Simulation summary

GGA-PBEsol predicts that Ag2 Sc3 Si4 (C2/m) has a V/N of 17.1 A^3/atom.
r²SCAN gives C2 Nd2 Re1 (Pnma) a V/N of 18.3 A^3/atom.